Computed values

With EAM (force field), we obtain for monoclinic Co3 Cu1 Pt2 Ti2 [Pm, #6] a volume of the conventional unit cell of 107.4 Å³, a number of atoms in the cell of 8 and a volume per atom of 13.43 Å³.
With PET-OMat-S (machine-learned potential), we obtain for orthorhombic Ag1 Cr1 Se3 Sn1 [Cmcm, #63] a volume of the conventional unit cell (24 atoms) of 584.2 Å³.